DFT results

LaRh2As2 [P4/nmm] / r2SCAN / density 8.81 g/cm³ / energy above competing phases -10 meV/atom / cohesive energy 5.18 eV/atom / states at Fermi level 0.52 per eV per atom
hexagonal BaZnGe [P-6m2, no. 187] / r2SCAN / mean Bader charge (Ba) 1.26 e / mean Bader charge (Zn) -0.11 e / mean Bader charge (Ge) -1.14 e
Suzuki phase Li6MgBr8, conduction electrons / HSE06+SOC / Seebeck coefficient at 300 K (doping 1e+18 per cm³) -352 μV/K / Seebeck coefficient at 300 K (doping 1e+19 per cm³) -168 μV/K / Seebeck coefficient at 300 K (doping 1e+20 per cm³) -47 μV/K
tetragonal HfZrTa2Ge2 [I4mm, no. 107] / PET-OMAD-S (machine-learned potential) / formation energy -0.7 eV per atom
trigonal PbCrNbO6 [P-31c, no. 163] / r2SCAN+U / energy above hull 103 meV/atom / density 7.02 g/cm³ / formation energy with spin-orbit coupling -2.133 eV/atom
Zn2Fe(PO4)2 [P-1] / r2SCAN+U / elastic constant (C24) -6.2 GPa / elastic constant (C25) -10.4 GPa / elastic constant (C26) -4.8 GPa / elastic constant (C34) 1.7 GPa / elastic constant (C35) -1.2 GPa / elastic constant (C36) -2.3 GPa
monoclinic Sn3Ge4S3Se4 [Cm, no. 8] / PBEsol / lattice constant a 7.021 Å / lattice constant b 3.969 Å / lattice constant c 22.95 Å
PbSbO2Cl [Cmcm] / r2SCAN / calculated least direct gap with spin-orbit coupling 2.20 eV
orthorhombic Na2ZnI4 [Pnma, no. 62] / r2SCAN+rVV10 / calculated band gap 3.9 eV
rhombohedral Y2InS [R-3m, no. 166], fixed Sc2InS cell / PBEsol / calculated band gap 0.0 eV
Rb2TcBr4F2 [C2/m] / r2SCAN+rVV10 / energy above hull 47 meV/atom / cohesive energy 3.58 eV/atom / density 4.15 g/cm³
Rb2HOBr [P21/m], +1% uniaxial strain along [001] / r2SCAN (remark: without LO-TO splitting) / highest zone-center phonon frequency 3766 cm⁻¹